DFT (r2SCAN) gives OsHgLa2O8 (C2/m) a conventional cell volume (24 atoms) of 359.8 Å³.

rVV10 predicts that TaMo2ReSe8 (Pmm2) has a cell volume of 257.0 Å³ and a number of formula units Z of 1.

DFT-LDA predicts that AlTl2 (I4/mmm) has a cell volume of 145.3 Å³, a number of atoms in the cell of 6 and a volume per atom of 24.21 Å³.

DFT (PBEsol) predicts that NiSrBaSbO6 (F-43m) has a volume of the unit cell (Z = 4) of 496.6 Å³.

DFT (r2SCAN) gives VIr3Ge4 (Pm) a unit cell volume (Z = 1) of 126.1 Å³ and a volume per atom of 15.76 Å³.

r²SCAN+rVV10 predicts that SnGe2S3Se3 (P31m) has a unit-cell volume (9 atoms) of 203.2 Å³.

SevenNet-l3i5 (machine-learned potential) predicts that RhW (P4/mmm) has a cell volume of 30.29 Å³ and a number of formula units Z of 1.

DFT (r2SCAN) predicts that InPd (Pm-3m) has a unit cell volume of 34.87 Å³ and a number of atoms in the cell of 2.

DFT (PBEsol) gives inverse Heusler AlCoMn2 (remark: doubtful) a volume of the unit cell of 179.9 Å³ and a number of formula units Z of 4.

SevenNet-l3i5 (machine-learned potential) gives ZnCdMgSe2S (P1) a cell volume (Z = 2) of 306.0 Å³.

PET-OMat-S (machine-learned potential) predicts that PtCoO2 (R-3m) has a unit cell volume (hexagonal axes, Z = 3) of 125.9 Å³ and a volume per atom of 10.49 Å³.

DFT (PBE) gives SnGe3 (R3m) a unit cell volume (hexagonal axes, 12 atoms) of 326.3 Å³.

hybrid DFT (HSE06) predicts that PdNi8 (I4/mmm) (remark: doubtful: the cell isn't fully relaxed) has a cell volume of 214.9 Å³ and a number of atoms in the cell of 18.

DFT (r2SCAN) predicts that GaAuLi2 (F-43m) has a unit cell volume of 235.0 Å³ and a number of atoms in the cell of 16.

PBE0 gives BeSr6Ba23O30 (P1) a cell volume of 1206 Å³, a number of formula units Z of 1 and a volume per atom of 20.10 Å³.

r²SCAN+rVV10 gives SnAcCsS3 (P2_1/m) a cell volume V of 426.2 Å³, a number of atoms in the cell of 12 and a volume per atom of 35.52 Å³.

r²SCAN+D4 predicts that AlSbCl8 (Cmcm) has a cell volume V of 1131 Å³ and a number of formula units Z of 4.

DFT-LDA predicts that Zn2LaSrSi2 (P-3m1) has a cell volume (6 atoms) of 131.1 Å³.

DFT-LDA predicts that TiSi (F-43m) has a unit-cell volume of 182.0 Å³, a number of formula units Z of 4 and a volume per atom of 22.75 Å³.

r²SCAN+U predicts that wulfenite (MoPbO4) has a unit-cell volume (24 atoms) of 359.0 Å³.

LAK gives PtMoHf2 (Fm-3m) a cell volume V of 294.0 Å³ and a number of formula units Z of 4.

DFT (r2SCAN) predicts that NiPt4Ti5Ge5 (R3m) has a volume of the unit cell (hexagonal axes) of 766.7 Å³ and a number of atoms in the cell of 45.

SevenNet-0 (machine-learned potential) predicts that Ca2Pd2Cu (Fdd2) has a volume of the unit cell (40 atoms) of 852.5 Å³ and a volume per atom of 21.31 Å³.

PET-OMAD-S (machine-learned potential) predicts that AlB2-type CaSi2 has a conventional cell volume of 59.35 Å³ and a number of atoms in the cell of 3.

r²SCAN+U predicts that V2FeO5 (P1) has a conventional cell volume of 162.1 Å³ and a number of formula units Z of 2.

r²SCAN+rVV10 predicts that In2CuAsS2 (I-4m2) has a conventional cell volume of 278.9 Å³ and a number of formula units Z of 2.

DFT (PBE) gives BiInLiCl (P-6m2) a unit cell volume of 136.6 Å³, a number of formula units Z of 1 and a volume per atom of 34.16 Å³.

PET-OMAD-S (machine-learned potential) predicts that CdZn5Se6 (P3m1) has a cell volume (12 atoms) of 279.4 Å³.

PET-OMat-S (machine-learned potential) gives V6GeSn (Pm-3) a unit-cell volume of 115.4 Å³ and a number of atoms in the cell of 8.

DFT (PBEsol) gives In3AlP2As2 (Pm) a cell volume of 202.5 Å³ and a number of formula units Z of 1.

DFT (PBEsol) predicts that MoAs (P63/mmc) has a conventional cell volume (Z = 4) of 126.8 Å³ and a volume per atom of 15.85 Å³.

DFT (r2SCAN) gives SrBeScBO5 (Cm) a cell volume V (36 atoms) of 368.3 Å³.